First-principles data

crystal	symmetry	method	remark	result
hcp Ni	P63/mmc	revPBE	-	unit cell volume (2 atoms) 22.01 Å³; volume per atom 11.01 Å³
TiPtSi2	Pmn21	DFT-PBE	-	unit cell volume 124.2 Å³; number of formula units Z 2
YMg$_{3}$Te$_{4}$	Cmmm	DFT-PBEsol	-	unit cell volume 429.5 Å³; number of formula units Z 2
Gd2NBi	P4/nmm	SevenNet-l3i5 (machine-learned potential)	-	unit cell volume (Z = 2) 191.1 Å³
GaIn$_{3}$O$_{6}$	R3	DFT-PBE	-	unit cell volume (hexagonal axes) 369.4 Å³; number of atoms in the cell 30; volume per atom 12.31 Å³
NpC6	P4/mmm	DFT-PBEsol	not the ground state	unit cell volume (7 atoms) 62.55 Å³
Pd$_{4}$Nb$_{5}$As$_{4}$	I4/m	DFT-PBEsol	-	unit cell volume 410.8 Å³; number of atoms in the cell 26
SnCsI$_{3}$	R-3c	r2SCAN+rVV10	-	conventional cell volume (hexagonal axes, 30 atoms) 1384 Å³
Al$_{2}$BeSi$_{34}$C$_{36}$	Cm	DFT (r2SCAN)	-	unit-cell volume 1508 Å³; number of formula units Z 2; volume per atom 10.33 Å³
PuBaS$_{3}$	Pnma	r2SCAN+rVV10	-	cell volume 549.4 Å³; number of formula units Z 4
BaAg2O2	P-3m1	SevenNet-0 (machine-learned potential)	doubtful: it relaxed to a cell whose proportions differ from the given one's by over 8%	cell volume V 92.68 Å³; number of atoms in the cell 5
HgK$_{4}$P$_{2}$	R-3m	PET-OMAD-S (machine-learned potential)	-	unit cell volume (hexagonal axes) 729.3 Å³; number of formula units Z 3
Pr$_{2}$NBrCl$_{2}$	Ibam	r2SCAN+rVV10	-	unit cell volume (Z = 4) 604.1 Å³; volume per atom 25.17 Å³
RuInKH$_{6}$	P312	MACE-MPA-0 (machine-learned potential)	-	conventional cell volume (9 atoms) 117.2 Å³; volume per atom 13.02 Å³
CdZn2S3	Cc	DFT (r2SCAN)	-	conventional cell volume (Z = 4) 511.9 Å³
AlCu$_{4}$	I4/m	DFT-PBEsol	-	volume of the conventional unit cell (10 atoms) 119.5 Å³